Calculated properties

We ran r2SCAN on a-Co0.79B0.21 (remark: a learned potential made the glass) and found that its density is 8.36 g/cm³. When a P substitutional on Se (PSe) (6-fold site) in Nb3Se4 (No. 176) (1 in 24) is calculated with r2SCAN, the lattice constant a is 10.06 Å, the lattice constant c is 3.481 Å, the mean distance from the doped site to its 6 nearest neighbours is 2.616 Å and the change in volume per atom is -0.996 %. When a neutral In vacancy in TlSe-type InGaSe2 (I4/mcm) (In-rich) is calculated with r2SCAN+rVV10 (remark: Another defect let the crystal relax to a form that is 35 meV per atom lower, so the crystal is unstable at 0 K, and these numbers are for the undistorted form), the unrelaxed formation energy is 0.72 eV. When Mg2HfTaN4 (P2/m) is calculated with r2SCAN, the plasma frequency is 4.28 eV, the rms Fermi velocity is 6.18 ×10⁵ m/s, the resistivity times mean free path is 17.1 ×10⁻¹⁶ Ω m², the lowest plasma frequency is 3.06 eV, the highest plasma frequency is 5.18 eV and the resistivity times mean free path along best axis is 11.9 ×10⁻¹⁶ Ω m². We ran r2SCAN+U on CoPtF6 (No. 163) (at 600 K) and found that its lattice thermal conductivity within one 100 nm grain (a) is 2.3 W/(m K), its lattice thermal conductivity within one 100 nm grain (b) is 2.3 W/(m K) and its lattice thermal conductivity within one 100 nm grain (c) is 3.3 W/(m K). We ran r2SCAN on WTaNbMo3 (No. 35) and found that its density of states within about 0.2 eV of the Fermi level is 0.500 states/eV per atom, its Drude plasma energy (mean over directions) is 6.982 eV and its resistivity times mean free path, ρλ (mean over directions) is 8.550 10⁻¹⁶ Ω m². We ran r2SCAN on HfMnB4 (No. 191) and found that its plasma frequency is 2.96 eV, its rms Fermi velocity is 4.91 ×10⁵ m/s, its resistivity times mean free path is 29.7 ×10⁻¹⁶ Ω m², its lowest plasma frequency is 2.22 eV, its highest plasma frequency is 3.26 eV and its resistivity times mean free path along best axis is 24.5 ×10⁻¹⁶ Ω m². When Ba2AuZn3Ge4 (No. 115) is calculated with r2SCAN, the interband ε2 (3 eV) is 15 and the interband ε2 (5 eV) is 7.0. We ran PBEsol on Cs2MnF5 (No. 123) (+0.5% biaxial strain in the (001) plane) (remark: not the ground state) and found that its strain normal to the (001) plane is -0.225 %. When Sc4As3Se (No. 65) is calculated with r2SCAN, the resistivity rise at 300 K is 0.39 % per K, the resistivity at 77 K is 1.7 μΩ cm, the resistivity of 8nm wire along best of three axes at 300 K is 32 μΩ cm, the current weighted mean free path at 300 K is 14 nm, the Drude lifetime at 300 K is 20 fs and the electronic thermal conductivity by Wiedemann Franz at 300 K is 44 W/(m K). We ran HSE06 + spin-orbit coupling on negative charge carriers (e⁻) in spinel ZnRh2O4 and found that its Seebeck coefficient at 300 K (doping 1e+18 per cm³) is -577 μV/K, its Seebeck coefficient at 300 K (doping 1e+19 per cm³) is -380 μV/K, its Seebeck coefficient at 300 K (doping 1e+20 per cm³) is -191 μV/K and its Seebeck coefficient at 300 K (doping 1e+21 per cm³) is -59 μV/K. When TaRuFeTl (No. 216) is calculated with r2SCAN, the volume is 15.4 Å³/atom.